HSE06 predicts that YbFeO2H2Cl2 (Cm) has a calculated smallest direct band-gap energy Eg,dir of 1.24 eV. r²SCAN predicts that LaBaON (Pca2_1) has a calculated smallest direct band-gap energy Eg,dir of 1.49 eV.